CGd2N2O2 (space group P-3m1, No. 164) by HSE06+BSE (remark: doubtful) -> exciton binding energy (lowest direct state) 0.680 eV, RI at 589 nm (incl. excitons) 2.058
H2KO6RbS2 (space group P1, No. 1), -3% [001] uniaxial strain by HSE06+BSE -> exciton binding energy (lowest direct state) 2.241 eV, E_opt (first bright exciton) 4.488 eV, RI at 589 nm (incl. excitons) 1.689
HfO4Si (space group I41/amd, No. 141), (001)-plane biaxial strain: -3% by HSE06+BSE -> exciton binding energy (lowest direct state) 0.907 eV, E_opt (first bright exciton) 6.901 eV, RI at 589 nm (incl. excitons) 2.024
InNbO4 (space group Pnc2, No. 30) by HSE06+BSE -> exciton binding energy (lowest direct state) 0.734 eV, E_opt (first bright exciton) 4.411 eV, RI at 589 nm (incl. excitons) 2.234